When K2Bi8Se13 in C2/m is calculated with r²SCAN+rVV10 shifted to the HSE06 gap, the calculated onset above band gap is 0.36 eV, the onset of direct absorption at 10 per μm is 2.15 eV, the direct absorption at 589 nm is 8.6 per μm and the efficiency of an ideal solar cell 0.5 μm thick by direct absorption is 23.0 %.

When Na₆CdSi₂ in C2/m is calculated with r²SCAN shifted to the HSE06 gap, the calculated onset above band gap is 0.58 eV, the onset of direct absorption at 10 per μm is 1.16 eV, the direct absorption at 589 nm is 61 per μm and the efficiency of an ideal solar cell 0.5 μm thick by direct absorption is 0.6 %.

When KFe₂PdBr₈ in Cm is calculated with r²SCAN+U+rVV10 shifted to the HSE06 gap, the calculated onset above band gap is 0.04 eV, the onset of direct absorption at 10 per μm is 1.79 eV, the direct absorption at 589 nm is 12 per μm and the efficiency of an ideal solar cell 0.5 μm thick by direct absorption is 30.9 %.

We ran r²SCAN+rVV10 shifted to the HSE06 gap on CsHgAsSe₃ in P2₁/c and found that its calculated onset above band gap is 0.12 eV, its onset of direct absorption at 10 per μm is 2.76 eV, its direct absorption at 589 nm is 0.00 per μm and its efficiency of an ideal solar cell 0.5 μm thick by direct absorption is 14.1 %.